Simulation summary

According to r²SCAN, LaNiPH2 [P63/mmc, No. 194] has an enthalpy of formation of -0.88 eV atom⁻¹.
At the r²SCAN level, Zr4RhZn3 [P4/mmm, No. 123] shows an enthalpy of formation of -0.43 eV atom⁻¹.
At the PET-OMat-S+D3(BJ) (machine-learned potential) level, NaZnSH [R-3m, No. 166] shows an enthalpy of formation of -0.70 eV atom⁻¹.
According to LDA, YTlSSe [P-6m2, No. 187] has an enthalpy of formation of -1.48 eV atom⁻¹.